When trigonal H2HfLu2O4 (space group P-3m1, trigonal) is calculated with DFT (r2SCAN), the net magnetic moment is 0.00 μB per formula unit. We ran r2SCAN+U on orthorhombic FeLiO4Rh (space group Imma, orthorhombic) and found that its net magnetic moment is 4.00 μB per formula unit. When γ′-AlNi3 is calculated with DFT (PBEsol), the net magnetic moment is 0.68 μB per formula unit. When Sr4Mn4Sn3Ge (space group I4mm) is calculated with DFT (r2SCAN) (remark: not the ground state), the net magnetic moment is 18.95 μB per formula unit. When Co2Al5 (space group R-3m) is calculated with DFT (r2SCAN) (remark: another spin order may be lower), the net magnetic moment is 1.69 μB per formula unit. We ran r2SCAN+rVV10 on monoclinic H3O3Y (space group P2_1, monoclinic) and found that its net magnetic moment is 0.00 μB per formula unit. We ran TM on cubic Au2CdMn (space group Fm-3m, cubic) (remark: another spin order may be lower) and found that its net magnetic moment is 4.21 μB per formula unit. When orthorhombic CaNb3O6 (space group Immm, orthorhombic) is calculated with hybrid DFT (HSE06) (remark: the magnetic order is undecided), the net magnetic moment is 0.00 μB per formula unit.